r²SCAN gives Ni₃PtZn₄ in #139 a volume of 12.3 Å³ per atom. r²SCAN predicts that the (110) surface of Ba3Sc(CO3)F7 in Cmcm (ending in Ba over 3 F) has a tensile surface stress averaged over directions of 0.1 N/m. DFT-LDA gives Li₂HgGeS₂Se₂ in #42 (-2% biaxial strain in the (001) plane) a calculated band gap of 1.05 eV. r2SCAN+rVV10 gives a-Al₄₂.₈₆O₄₂.₈₆N₁₄.₂₉ (remark: a learned potential made the glass) a density of 3.16 g/cm³.